Compound, Space group, Method, Result
ordered Mg0.8Zn0.2Se, R3m, DFT-LDA, cell volume V (hexagonal axes) 750.8 Å³; number of atoms in the cell 30; volume per atom 25.03 Å³
Li3As, P6/mmm, SevenNet-0 (machine-learned potential), unit cell volume 87.26 Å³; number of atoms in the cell 4
Ga7P2N4Sb, R3m, r²SCAN, unit cell volume (hexagonal axes) 681.5 Å³; number of formula units Z 3
Mg2CdPuO6, R3, r2SCAN+U, unit cell volume (hexagonal axes) 366.0 Å³; number of atoms in the cell 30
Pb2ZnSTe2, P-3m1, PET-OMAD-S (machine-learned potential), volume of the unit cell (6 atoms) 161.9 Å³; volume per atom 26.98 Å³
Sr2TiSnO6, Pmm2, SevenNet-l3i5 (machine-learned potential), unit-cell volume 131.6 Å³; number of atoms in the cell 10
Rb2PbCl6, Fm-3m, r2SCAN+rVV10, volume of the conventional unit cell 1040 Å³; number of atoms in the cell 36
Cs2In2TeS3, Cm, r2SCAN+rVV10, volume of the unit cell 571.2 Å³; number of atoms in the cell 16